| crystal | symmetry | system | method | remark | result |
|---|---|---|---|---|---|
| monoclinic MgZn₂Ga₆ | C2/c | - | DFT-r2SCAN | - | energy above hull 89 meV/atom; cohesive energy 2.38 eV/atom; states at Fermi level 0.27 per eV per atom; unenhanced Sommerfeld coefficient 5.85 mJ/(mol K²); density 5.87 g/cm³ |
| orthorhombic TaNi₂Au | Fmmm | - | PBEsol+DMFT | - | electronic heat capacity coefficient γ 14.316 mJ/(mol K²) |
| rhombohedral Mn₃VSe₈ | R3̄m | - | r2SCAN+rVV10 | - | energy above hull 14 meV/atom; cohesive energy 3.79 eV/atom; states at Fermi level 0.29 per eV per atom; unenhanced Sommerfeld coefficient 8.0 mJ/(mol K²); density 5.47 g/cm³ |
| rhombohedral K₂Pd₂Tl | R3̄m | - | r2SCAN+rVV10 | - | energy above hull 26 meV/atom; cohesive energy 2.76 eV/atom; states at Fermi level 0.46 per eV per atom; unenhanced Sommerfeld coefficient 5.35 mJ/(mol K²); density 4.38 g/cm³; formation energy with spin-orbit coupling -0.151 eV/atom |
| orthorhombic WNiRh₂ | Pmmn | - | DFT-r2SCAN | - | energy above hull 0.0 meV/atom; cohesive energy 6.10 eV/atom; states at Fermi level 0.68 per eV per atom; unenhanced Sommerfeld coefficient 6.40 mJ/(mol K²); density 13.96 g/cm³; formation energy with spin-orbit coupling -0.221 eV/atom |
| ZrTiVN4 | Cmc21 | - | PBEsol+DMFT | - | electronic heat capacity coefficient γ 5.726 mJ/(mol K²) |
| trigonal Ru₂BiO₆ | P3̄1m | (0001) biaxial strain, ε = +3% | PBEsol+DMFT | - | electronic heat capacity coefficient γ 60.912 mJ/(mol K²) |
| cubic RhPt | Pm3̄m | - | PBEsol+DMFT | - | electronic heat capacity coefficient γ 8.714 mJ/(mol K²) |
| monoclinic Ba₂CoInO₅ | P2₁ | - | r2SCAN+U | - | isochoric heat capacity (50 K) 45.9 J/(mol K); isochoric heat capacity (100 K) 99.9 J/(mol K); isochoric heat capacity (200 K) 163.8 J/(mol K); isochoric heat capacity (298 K) 190.8 J/(mol K); isochoric heat capacity (600 K) 215.1 J/(mol K); isochoric heat capacity (1000 K) 220.5 J/(mol K) |
| tetragonal NbTe₄ | P4/mcc | - | PBEsol+DMFT | - | electronic heat capacity coefficient γ 3.170 mJ/(mol K²) |
| cubic ScCo₃C | Pm3̄m | - | PBEsol+DMFT | - | electronic heat capacity coefficient γ 7.920 mJ/(mol K²) |
| orthorhombic CsAgNpS₃ | Cmcm | - | r2SCAN+rVV10 | - | isochoric heat capacity (50 K) 56.4 J/(mol K); isochoric heat capacity (100 K) 98.4 J/(mol K); isochoric heat capacity (200 K) 131.4 J/(mol K); isochoric heat capacity (298 K) 141.0 J/(mol K); isochoric heat capacity (600 K) 147.6 J/(mol K); isochoric heat capacity (1000 K) 148.8 J/(mol K) |
| triclinic BaAgPdF₆ | P1 | - | DFT-r2SCAN | - | isochoric heat capacity (50 K) 63.9 J/(mol K); isochoric heat capacity (100 K) 121.5 J/(mol K); isochoric heat capacity (200 K) 179.1 J/(mol K); isochoric heat capacity (298 K) 199.8 J/(mol K); isochoric heat capacity (600 K) 217.8 J/(mol K); isochoric heat capacity (1000 K) 222.3 J/(mol K) |
| orthorhombic Hf₂Ni₂Ga | Cmmm | - | DFT-r2SCAN | - | energy above hull 65 meV/atom; cohesive energy 5.51 eV/atom; states at Fermi level 0.60 per eV per atom; unenhanced Sommerfeld coefficient 7.05 mJ/(mol K²); density 11.35 g/cm³; formation energy with spin-orbit coupling -0.542 eV/atom |
| orthorhombic Ca₃Al₂N₄ | Pnna | - | DFT-r2SCAN | - | isochoric heat capacity (50 K) 19.8 J/(mol K); isochoric heat capacity (100 K) 63.9 J/(mol K); isochoric heat capacity (200 K) 129.6 J/(mol K); isochoric heat capacity (298 K) 167.4 J/(mol K); isochoric heat capacity (600 K) 206.1 J/(mol K); isochoric heat capacity (1000 K) 217.8 J/(mol K) |
| rhombohedral La₄Zn₃Sn | R3̄m | - | DFT-r2SCAN | - | energy above hull 53 meV/atom; cohesive energy 3.39 eV/atom; states at Fermi level 1.07 per eV per atom; unenhanced Sommerfeld coefficient 20.16 mJ/(mol K²); density 6.49 g/cm³; formation energy with spin-orbit coupling -0.462 eV/atom |
| rhombohedral GaGe₂Sb | R3m | - | r2SCAN, harmonic | - | ratio of the lowest phonon gap's upper edge to its lower (1 if there is no gap) by r2SCAN 1; zero-point energy by r2SCAN 30.5 meV per atom; vibrational entropy at 298 K by r2SCAN 140.0 J/(mol K); harmonic heat capacity per volume at 298 K by r2SCAN 1.504 MJ/(m³·K) |
| rhombohedral EuSnBr₄ | R3̄m | - | r2SCAN+rVV10 | - | energy above hull 60 meV/atom; cohesive energy 3.49 eV/atom; states at Fermi level 0.17 per eV per atom; unenhanced Sommerfeld coefficient 2.40 mJ/(mol K²); density 4.73 g/cm³; formation energy with spin-orbit coupling -1.511 eV/atom |
| rhombohedral Y₂Ir₃Si | R3̄m | - | DFT-r2SCAN | - | energy above hull 22 meV/atom; cohesive energy 6.72 eV/atom; states at Fermi level 0.56 per eV per atom; unenhanced Sommerfeld coefficient 7.98 mJ/(mol K²); density 12.49 g/cm³; formation energy with spin-orbit coupling -0.997 eV/atom |
| tetragonal CaFe₄Sn₆ | I4̄2m | - | DFT-r2SCAN | - | energy above hull 156 meV/atom; cohesive energy 3.66 eV/atom; states at Fermi level 0.51 per eV per atom; unenhanced Sommerfeld coefficient 13.3 mJ/(mol K²); density 7.21 g/cm³; formation energy with spin-orbit coupling 0.008 eV/atom |
| cubic TiCo | Pm3̄m | (110) biaxial strain, ε = -2% | PBEsol+DMFT | - | electronic heat capacity coefficient γ 9.172 mJ/(mol K²) |
| hexagonal Hf₆CuAs₂ | P6̄2m | - | DFT-r2SCAN | - | energy above hull 16 meV/atom; cohesive energy 5.96 eV/atom; states at Fermi level 0.67 per eV per atom; unenhanced Sommerfeld coefficient 14.13 mJ/(mol K²); density 12.51 g/cm³; formation energy with spin-orbit coupling -0.648 eV/atom |
| monoclinic CuRuI₆ | C2/m | - | r2SCAN+U+rVV10 | - | energy above hull 85 meV/atom; states at Fermi level 0.73 per eV per atom; unenhanced Sommerfeld coefficient 13.76 mJ/(mol K²); density 5.97 g/cm³; formation energy with spin-orbit coupling -0.093 eV/atom |
| orthorhombic Ca₂RhCuGa | Imm2 | at p = 2 GPa | PBEsol+DMFT | - | electronic heat capacity coefficient γ 5.375 mJ/(mol K²) |
| monoclinic Ba₄PdAg | C2/c | - | r2SCAN+rVV10 | - | energy above hull 56 meV/atom; cohesive energy 2.99 eV/atom; states at Fermi level 0.82 per eV per atom; unenhanced Sommerfeld coefficient 11.58 mJ/(mol K²); density 4.50 g/cm³ |
| Ho8Rh5C12 | C2/m | - | DFT-r2SCAN | - | energy above hull 11 meV/atom; states at Fermi level 0.19 per eV per atom; unenhanced Sommerfeld coefficient 11.2 mJ/(mol K²); density 9.21 g/cm³ |
| CdZnTe2 | P-4m2 | - | r2SCAN+rVV10 | - | isochoric heat capacity (50 K) 47.6 J/(mol K); isochoric heat capacity (100 K) 78.0 J/(mol K); isochoric heat capacity (200 K) 93.2 J/(mol K); isochoric heat capacity (298 K) 96.8 J/(mol K); isochoric heat capacity (600 K) 99.2 J/(mol K); isochoric heat capacity (1000 K) 99.6 J/(mol K) |
| CuHf glass | - | - | DFT-r2SCAN | a learned potential made the glass | states at Fermi level 0.72 per eV per atom; bare Sommerfeld coefficient 2.0 ×10⁻⁴ k_B/K per atom |
| triclinic NaZnHP₂O₇ | P1̄ | - | DFT-r2SCAN | - | isochoric heat capacity (50 K) 32 J/(mol K); isochoric heat capacity (100 K) 83 J/(mol K); isochoric heat capacity (200 K) 148 J/(mol K); isochoric heat capacity (298 K) 186 J/(mol K); isochoric heat capacity (600 K) 248 J/(mol K); isochoric heat capacity (1000 K) 276 J/(mol K) |
| tetragonal CaY₂Cu₃ | P4/mmm | - | DFT-r2SCAN | - | energy above hull 51 meV/atom; cohesive energy 3.82 eV/atom; states at Fermi level 0.61 per eV per atom; unenhanced Sommerfeld coefficient 8.64 mJ/(mol K²); density 5.32 g/cm³ |
| orthorhombic Ba₆Au₅P | Immm | - | DFT-r2SCAN | - | energy above hull 44 meV/atom; cohesive energy 3.57 eV/atom; states at Fermi level 0.71 per eV per atom; unenhanced Sommerfeld coefficient 20.0 mJ/(mol K²); density 8.10 g/cm³; formation energy with spin-orbit coupling -0.834 eV/atom |
| monoclinic Mg₂CuAgBi₂ | Pm | - | DFT-r2SCAN | - | energy above hull 40 meV/atom; cohesive energy 2.60 eV/atom; states at Fermi level 0.15 per eV per atom; unenhanced Sommerfeld coefficient 2.16 mJ/(mol K²); density 7.63 g/cm³; formation energy with spin-orbit coupling -0.115 eV/atom |